Computed values

At the r2SCAN meta-GGA level, SnVZr (space group I4/mmm, tetragonal) shows a V–Sn nearest-neighbor distance of 2.81 Å and a Zr–Sn nearest-neighbor distance of 2.91 Å.
According to r2SCAN meta-GGA, Pm2Pr3CeN6 (space group C2/m, monoclinic) has a reflectance at 450 nm of 28 %, a reflectance at 550 nm of 27 %, a reflectance at 633 nm of 25 % and a reflectance at 650 nm of 25 %.